With r2SCAN+rVV10, we obtain for the (100) TiSe₃ surface in P2₁/m, #11 (Se termination above Ti, from the bulk band edges) a surface ionization energy of 4.76 eV.
Calculations on FeAl in P4/mmm with DFT (r2SCAN) yield a formation energy of the most stable exchange antisite pair of 1.08 eV.